Simulation summary

r2SCAN+rVV10 predicts that Mn<sub>2</sub>PtS<sub>3</sub>Cl<sub>2</sub> (P-3m1) has a crystal density of 4.93 g cm⁻³, an energy relative to the most stable decomposition products of 16 meV atom⁻¹ and a cohesive energy of the solid of 4.16 eV atom⁻¹.